Simulation summary

At the PET-OMAD-S (machine-learned potential) level, GaCsTe₂ (Ama2) shows a unit cell volume of 698.5 Å³, a number of formula units Z of 4 and a volume per atom of 43.66 Å³. According to r²SCAN+rVV10, LiTl2AsI6 (R3) has a unit cell volume (hexagonal axes) of 1091 Å³ and a number of atoms in the cell of 30. According to SCAN, NaCl-type UN has a unit cell volume (8 atoms) of 112.6 Å³ and a volume per atom of 14.08 Å³. According to PET-OMAD-S (machine-learned potential), TaScP₂ (I4₁/amd) has a unit cell volume of 264.6 Å³ and a number of atoms in the cell of 16. At the vdW-DF2 level, Sn₄PbMgSe₃S₃ (P2/m) shows a unit cell volume (12 atoms) of 344.6 Å³ and a volume per atom of 28.72 Å³. At the MACE-MPA-0 (machine-learned potential) level, GaNiZr₄ (I422) shows a unit cell volume of 234.7 Å³ and a number of formula units Z of 2. According to r2SCAN meta-GGA, NbTiCu₆S₈ (P-4m2) has a unit cell volume (16 atoms) of 328.2 Å³. At the PET-MAD-S 1.6 (machine-learned potential) level, TiZrGe₂ (Pmmn) shows a unit cell volume (8 atoms) of 140.7 Å³. According to MS0, AlIn₂NP₂ (P3m1) has a unit cell volume (Z = 1) of 122.2 Å³. At the PET-MAD-S 1.6+D3(BJ) (machine-learned potential) level, Ga₂In₂SSe₃ (P3m1) shows a unit cell volume of 207.6 Å³ and a number of formula units Z of 1. According to DFT (PBE), PtCoSi₂ (P2₁) has a unit cell volume of 102.7 Å³ and a number of formula units Z of 2. At the r2SCAN meta-GGA level, Zn₂Ni₃Ta (P4/mmm) shows a unit cell volume of 74.28 Å³, a number of formula units Z of 1 and a volume per atom of 12.38 Å³. At the DFT (PBEsol) level, AlIn2GaTe2Se2 (C2) shows a unit cell volume of 430.5 Å³ and a number of formula units Z of 2. According to HSEsol, paraelectric SbSI has a unit cell volume (Z = 4) of 353.0 Å³ and a volume per atom of 29.42 Å³. According to optB86b-vdW, B1 NaF has a unit cell volume (Z = 4) of 100.6 Å³. At the r2SCAN meta-GGA level, β-pyrochlore Os₂CsO₆ shows a unit cell volume (Z = 8) of 1048 Å³ and a volume per atom of 14.55 Å³. At the DFT (PBEsol) level, rock-salt SrTe (Fm-3m) shows a unit cell volume of 288.3 Å³ and a number of formula units Z of 4. According to r²SCAN+rVV10, Ni₃TeO₆ (R3) has a unit cell volume (hexagonal axes) of 307.2 Å³ and a number of atoms in the cell of 30. At the DFT (PBEsol) level, NbWCu2Rh2 (Imm2) shows a unit cell volume (Z = 2) of 166.3 Å³ and a volume per atom of 13.86 Å³. At the TM level, VAlMg₂O₆ (R3) shows a unit cell volume (hexagonal axes) of 288.8 Å³ and a number of formula units Z of 3. At the MACE-MPA-0 (machine-learned potential) level, InNi₂Pt (I-4m2) shows a unit cell volume (8 atoms) of 114.5 Å³. At the SevenNet-0 (machine-learned potential) level, Zn₄NiZr₅ (P4/mmm) shows a unit cell volume of 182.2 Å³, a number of atoms in the cell of 10 and a volume per atom of 18.22 Å³. According to DFT (PBEsol), NbVCrN₃ (I4mm) (remark: doubtful) has a unit cell volume of 111.4 Å³, a number of atoms in the cell of 12 and a volume per atom of 9.284 Å³. At the revPBE level, Zr₄CN₃ (Pm-3m) shows a unit cell volume (Z = 1) of 99.26 Å³.